DFT results

hexagonal Ca3Rh(CN)3 (space group P63/m, no. 176), T/K = 300 by r2SCAN meta-GGA -> constant-volume heat capacity 1.93 MJ/(m³ K)
Sr2V2O7 (space group C2/m), at 300 K by r2SCAN meta-GGA -> constant-volume heat capacity 1.91 MJ/(m³ K)